Simulation summary

* Mg7CoV8O16 (P-1): HSE theoretical E_g 1.9 eV
* CaFe2Al8Si2 (Cmcm): r²SCAN ΔE_f -0.2 eV per atom
* Na3LiCl4 (Imm2): GGA-PBEsol theoretical E_g 4.8 eV
* Hf3NbC4 (Pm-3m), on the lattice of Hf3ZrC4: LAK mean density of states in a window of roughly ±0.2 eV centred on E_F 0.179 states/eV per atom
* Dy2ReB6 (#55): r²SCAN mean Bader effective charge Q_B of Dy 1.61 e, mean Bader effective charge Q_B of Re 0.25 e, mean Bader effective charge Q_B of B -0.58 e
* YP5 (#11), O substitutional on P, 4f position, fractional coordinates 0.29, 0.53, 0.4: r2SCAN with HSE06 band edges ε(1+/0) − E_v 0.63 eV, E_c − ε(1+/0) 0.07 eV
* CaIrPtGa2 (#129): r²SCAN wavelength at the reflectance minimum 720 nm, reflectance R(λ_dip) 58 %
* Ca2MgSbN (#123), electrons in the conduction band: HSE06 + SOC thermoelectric power (TEP) at 600 K with doping of 1e+18 per cubic centimetre 11 uV/K, thermoelectric power (TEP) at 600 K with doping of 1e+19 per cubic centimetre -76 uV/K, thermoelectric power (TEP) at 600 K with doping of 1e+20 per cubic centimetre -59 uV/K
* HfTi5In6 (Immm), (001) surface, 19.0 Å film: optB88-vdW (remark: doubtful: it includes the strain energy of another functional's geometry) surface energy per unit area 1.3 J/m²
* MnW5 (#65), ↑↓↑↓ spin stacking of (001) planes: r²SCAN mean density of states in a window of roughly ±0.4 eV centred on E_F 0.704 states/eV per atom, largest on-site spin moment 2.307 μB
* Pd3Pt3Ag2 (#12): HSE V/N 15 Å³ per atom
* Nd(HCO2)3 (#160): r²SCAN (remark: 4f levels left out) ΔE_hull 122 meV atom⁻¹, D_calc 3.51 g/cm3